Computed values

[r²SCAN] Y₂ZrCu₄Si₄ in Immm, No. 71: ΔE_hull = 38 meV per atom, energy of cohesion = 5.02 eV per atom, total density of states (TDOS) at E_F = 0.29 per eV per atom, γ_band = 7.6 mJ/(mol K²), D_calc = 5.98 g cm⁻³